[r²SCAN shifted to the HSE06 gap] Ba5(AsO4)3S (P2_1/m): long-wavelength refractive index = 1.82, electronic dielectric constant = 3.31, real part of the complex refractive index at 589 nm = 1.84, zero-frequency electronic birefringence Δn(0) = 0.056, optical birefringence at 589 nm = 0.169, direct-transition absorption onset at α = 1 × 10⁴ cm⁻¹ = 1.70 eV
[LDA] Ca2PF (Pmmn) (remark: doubtful): average high-frequency dielectric constant = 6.863, n_∞ (orientational average) = 2.620
[non-SCC DFTB+LJ (tight binding)] C22H18O2 (P-1), at 2 GPa: calculated smallest valence-to-conduction band gap at the same k-point = 3.206 eV
[r²SCAN+U] Er2Cu(SO4)2(TeO3)2 (P-1): mean Bader charge on erbium atoms = 2.32 e, mean Bader charge on copper atoms = 1.27 e, mean Bader charge on tellurium atoms = 2.43 e, mean Bader charge on sulfur atoms = 4.09 e, mean Bader charge on oxygen atoms = -1.35 e
[r2SCAN] Sr5Al2Bi (I4/mcm): bulk modulus B = 26 GPa
[rVV10] HfZr3S6Se2 (P2/m), Ta on the Zr site (Ta_Zr) (site 3 of 3), 1 in every 6 substituted: substitutional energy = 1.97 eV
[r2SCAN] CaFeCoAs2 (I-4m2): maximum spin moment within an atomic sphere = 2.48 μB
[r2SCAN] Hf3GaC (Cmcm): C44 = 110 GPa, C55 = 121 GPa, C66 = 137 GPa
[r²SCAN and r²SCAN+rVV10] CdZn3Se4 (Amm2) (remark: signs depend on the cell's orientation): Pockels tensor component r42 = -2.73 pm/V, Pockels tensor component r23 = -2.72 pm/V, Pockels tensor component r51 = 2.63 pm/V, Pockels tensor component r13 = 2.44 pm/V, Pockels tensor component r33 = -0.20 pm/V
[r²SCAN+rVV10] amorphous La0.61Nb0.39O1.89 (remark: a learned potential made the glass): vibrational specific heat (harmonic, T = 500 K) = 0.434 J g⁻¹ K⁻¹, vibrational specific heat (harmonic, T = 600 K) = 0.446 J g⁻¹ K⁻¹
[r2SCAN] GdCu4In (F-43m): g(E_F) = 0.025 per eV per atom
[HSE06] MgO (Fm-3m), Li on Mg's site next to a vacancy of Mg (remark: the host may rearrange around Li_Mg–v_Mg(+1)): (+/0) CTL above the VBM = 0.27 eV, (+/0) CTL below the CBM = 6.27 eV
[r²SCAN+rVV10] Sr5Br8Cl2 (P4/n): electron mass m* in the basal (ab) plane = 0.81 m_0, electron effective mass along [001] = 0.67 m_0
[linear response in r²SCAN] CaErTe2 (R-3m): EPC constant λ = 0.35
[r²SCAN+rVV10 with HSE06 band edges] SrMg2N2(0001) with a Ta2Ni(101) overlayer (remark: this method failed a lab check: a barrier's change between two metals on one substrate): barrier height Φ_Bn = 0.83 eV, barrier height Φ_Bp = 2.12 eV
[r²SCAN with HSE06 band edges] BaRh2Si9 (C2/c), Ba vacancy (V_Ba), Δμ at the growth limit of lowest defect ΔH_f: formation energy (charge 0, Fermi level at VBM) = 2.50 eV, formation energy (charge -1, Fermi level at VBM) = 2.50 eV, formation energy (charge -2, Fermi level at VBM) = 2.51 eV
[r2SCAN] scandium zirconate (P-1), (112) surface: surface energy per unit area = 0.99 J m-2
[r2SCAN] Ag6Au5Ga (C2/m): Fermi-level DOS projected onto Ag 4d orbitals (per eV per Ag atom) = 0.041, Fermi-level DOS projected onto Au 5d orbitals (per eV per Au atom) = 0.091, Fermi-level DOS projected onto Ga 4s orbitals (per eV per Ga atom) = 0.16, Fermi-level DOS projected onto Ga 4p orbitals (per eV per Ga atom) = 0.46
[r2SCAN] Mo2RhNi (P4/mmm): density = 10.66 g/cm³, avg. NN distance r_NN = 2.663 angstrom, cell length a = 3.766 angstrom, cell parameter along the c axis = 3.884 angstrom, mean bond length between the Rh site and its 12 nearest neighbours = 2.691 angstrom
[r²SCAN+U] CoP2O7 (P2_1/c): distance to the convex hull = 129 meV per atom, density = 3.39 g/cm³
[r²SCAN shifted to the HSE06 gap] CsRb2AsF6 (P2_1/c): direct-transition absorption onset at α = 1 × 10⁴ cm⁻¹ = 5.88 eV, calculated excess of the optical onset over the energy gap = 0.02 eV, direct-transition absorption onset at α = 10 × 10⁴ cm⁻¹ = 5.93 eV, absorption coefficient at 589 nm from direct transitions = 0.00 per μm, ideal PCE at 0.5 μm absorber thickness (direct transitions only) = 0.0 %
[HSE06] Tl3Cu3Ta2S8 (C2), Ta vacancy: (3-/5-) CTL above the VBM = 2.24 eV, (3-/5-) CTL below the CBM = 0.38 eV
[PBEsol] CaZrN2 (P4/nmm): lowest optical-branch frequency at the BZ center (negative for an imaginary mode) = -62.33 1/cm, average high-frequency dielectric constant = 7.178, n_∞ (orientational average) = 2.679
[WC] CaCdZnNAs (P21/m) (remark: doubtful: it includes the strain energy of another functional's geometry): heat of formation = -0.53 eV atom⁻¹